Computed values

| crystal | symmetry | system | functional | remark | only stable charge state [e] |
|---|---|---|---|---|---|
| wurtzite ZnO | - | nearest-neighbor Ga_Zn–Ga_Zn pair | HSE06 | shallow levels aren't counted | 2 |
| Cu2O | Pn-3m | vacancy of Cu next to interstitial H | HSE06 | shallow levels aren't counted | 0 |
| α-SnO | P4/nmm | N on O's site next to Y on Sn's site | HSE06 | N_O–Y_Sn(0) has rearranged away from the named sites; shallow levels aren't counted | 0 |
| CuAu-I ordered In0.5Ga0.5As | - | nearest-neighbor S_As–Si_Ga pair, alloy with ordered site occupancy | HSE06 | shallow levels aren't counted | 2 |
| zinc-blende GaAs | - | nearest-neighbor As_Ga–N_As pair | HSE06 | shallow levels aren't counted | 0 |